Q: What does r2SCAN+rVV10 give for orthorhombic MgCd3Te4 in #38 (remark: no self-trapped carrier was found)?
A: The hole self-trapping energy is 0.00 eV.